Calculated properties

- C13H11N3O (P-1, no. 2): r2SCAN+rVV10 conventional cell volume (Z = 2) 523.0 Å³
- Al8As7P (F-43m): DFT-HSE06 conventional cell volume 1446 Å³, number of formula units Z 4
- CdMnTe2 (R3m, no. 160): DFT (LDA) (remark: not the ground state) conventional cell volume (hexagonal axes) 376.4 Å³, number of formula units Z 3, volume per atom 31.37 Å³
- CaSnS2 (Imma, no. 74): PET-OMat-S+D3(BJ) (machine-learned potential) conventional cell volume 752.5 Å³, number of formula units Z 8
- Ag6Al (R-3, no. 148): EAM (force field) conventional cell volume (hexagonal axes, Z = 3) 355.9 Å³
- NbPd6Al (P4/mmm, no. 123): DFT-r2SCAN conventional cell volume 119.0 Å³, number of formula units Z 1
- Be5Sb2Te4 (I41/amd, no. 141): r2SCAN+rVV10 conventional cell volume 1028 Å³, number of atoms in the cell 44
- Nb3AsTe3 (P63/m): DFT-PBEsol conventional cell volume (14 atoms) 328.6 Å³, volume per atom 23.47 Å³
- CoCr2Ti3(PO4)6 (P1): r2SCAN+U conventional cell volume 442.8 Å³, number of atoms in the cell 36
- MgRh2Si (P4/mmm, no. 123): DFT-r2SCAN conventional cell volume 54.56 Å³, number of formula units Z 1
- C18H10Cl8CuF4N2S2 (P-1): r2SCAN+rVV10 conventional cell volume (45 atoms) 624.6 Å³
- TlHgCoCl5 (C2/c, no. 15): r2SCAN+U+rVV10 conventional cell volume (32 atoms) 866.2 Å³